Within r2SCAN meta-GGA, Al4 Co1 Ge2 Y2 (space group I4/mmm, no. 139) is found to have a cell volume per atom of 18.3 Å^3/atom.